DFT results

Ti4Sb2O11 [C2/c, #15] by DFT (r2SCAN) => density 4.82 g/cm³, energy above competing phases 18 meV/atom, cohesive energy 5.98 eV/atom
ZrTiSi2O8 [I-4m2, #119], (1,1) superlattice by hybrid DFT (HSE06) => density 4.353 g/cm³, mean distance to the nearest neighbour 1.694 Å, lattice constant a 6.461 Å, lattice constant c 5.907 Å, mean distance from Zr to its 8 nearest neighbours 2.175 Å, mean distance from Ti to its 8 nearest neighbours 2.115 Å
(In2O3)0.325(ZnO)0.344(SnO2)0.331 glass by r²SCAN+rVV10 (remark: a learned potential made the glass) => density 6.535 g/cm³, Young's modulus 105.980 GPa, mean coordination of the cations 5.336, mean bond length 2.094 Å, formation energy -1.725 eV/atom
Sr2Rh3ZnSb4 [P-4m2] by DFT (r2SCAN) => density 7.62 g/cm³
YMoC2 [Pnma, #62] by DFT (r2SCAN) => density 6.66 g/cm³, energy above competing phases 30 meV/atom, cohesive energy 6.60 eV/atom, states at Fermi level 0.33 per eV per atom
55.1PbO·23.2Nb2O5·21.7Bi2O3 glass by r²SCAN+rVV10 (remark: a learned potential made the glass) => density 6.977 g/cm³, Young's modulus 37.367 GPa, mean coordination of the cations 5.142, mean bond length 2.224 Å, formation energy -1.969 eV/atom
non-crystalline Fe73Hf15Si12 by DFT (r2SCAN) (remark: a learned potential made the glass) => density 8.884 g/cm³, mean coordination 12.56, mean bond length 2.661 Å, formation energy -0.071 eV/atom
Hg2GeSe4 [P-42m, #111] by r²SCAN+rVV10 => density 6.83 g/cm³, energy above competing phases 29 meV/atom, cohesive energy 2.58 eV/atom; vs experiment: Hg2GeSe4 (tetragonal, low-temperature modification, I-4): density 7.2 g/cm³ (calculated from X-ray cell)